Simulation summary

CoSi2 on BeTe(110) was studied in r2SCAN with HSE06 band edges (remark: this method failed a lab check: a barrier's change between two contacts on one III–V crystal; this method failed a lab check: a barrier's change between two nitrides or other such compounds on Si or Ge), where its n-type barrier height equals 1.74 eV and its p-type barrier height equals 0.67 eV.

ZnCd<sub>3</sub>S<sub>4</sub> [Pmn2<sub>1</sub>, No. 31] was studied in r2SCAN, where its modulus of rigidity equals 20 GPa and its Young's modulus equals 55 GPa.

Within r2SCAN, Ni<sub>2</sub>HfAs [P6<sub>3</sub>/mmc, No. 194] is found to have a volume-specific absorption cross-section σ<sub>abs</sub>/V of a small sphere in H₂O (400–700 nm) of 11 μm²/μm³ and a volume-specific absorption cross-section σ<sub>abs</sub>/V of a small sphere in H₂O (700–1350 nm) of 5.6 μm²/μm³.

MoSc<sub>6</sub>As<sub>2</sub> [P-62m, No. 189] was studied in r2SCAN, where its modulus of rigidity equals 47.4 GPa, its Young's modulus equals 120 GPa, its transverse contraction ratio equals 0.26, its mass density equals 4.61 g/cm^3, its bulk modulus under hydrostatic loading equals 84.0 GPa and its elastic anisotropy (universal index) equals 0.40.

Within r2SCAN+rVV10, Al<sub>2</sub>RbCsBr<sub>8</sub> [R-3, No. 148] is found to have a theoretical energy gap of 5.06 eV.

Within r2SCAN, Au<sub>2</sub>Pt<sub>5</sub>Zr [Fmmm, No. 69] is found to have an interband contribution to ε<sub>2</sub> at 3 eV of 13 and an interband contribution to ε<sub>2</sub> at 5 eV of 8.5.

Al<sub>3</sub>MnTiZrHf [P3m1, No. 156] was studied in LDA+SOC, where its electronic DOS in a window of about ±0.4 eV centered on the Fermi energy equals 0.844 states/eV per atom, its maximum site-projected spin moment equals 1.914 Bohr magnetons and its highest atom-resolved orbital moment m<sub>L</sub> in absolute value equals 0.021 Bohr magnetons.

Within r2SCAN, YAu4Mg2 [I4/mmm] is found to have a reflectance (589 nm) of 56.27 %, an index of refraction at 589 nm of 2.894, an absorption index k at 589 nm of 3.362, an index of refraction at 193 nm of 1.125 and an absorption index k at 193 nm of 1.730.

Within r2SCAN, Au<sub>2</sub>Sc<sub>6</sub>CO [Fm-3m, No. 225] is found to have a volume per atom of 17.2 Å^3/atom.

Within r2SCAN, Al<sub>3</sub>RhGd<sub>3</sub>Ge<sub>2</sub> [P-62m, No. 189] is found to have an interband contribution to ε<sub>2</sub> at 3 eV of 18 and an interband contribution to ε<sub>2</sub> at 5 eV of 9.9.

P6<sub>3</sub>/mmc CuAlO<sub>2</sub>(10-10) with a Fm-3m AgBr(100) overlayer was studied in r2SCAN+rVV10 with HSE06 band edges, where its VBM of AgBr relative to CuAlO<sub>2</sub> equals 0.0895 eV and its CBM of AgBr relative to CuAlO<sub>2</sub> equals -1.47 eV.

Within HSE06, CrZnNaCl<sub>6</sub> [P-31c, No. 163] is found to have a largest absolute integrated magnetization in any Cr atomic sphere of 2.77 Bohr magnetons.